Simulation summary

[r2SCAN+rVV10] Na2Sr3ThS6 (C2/m): V/N = 25.5 A^3/atom
[r2SCAN+rVV10] C16H15N3O5 (P-1): V/N = 9.4 A^3/atom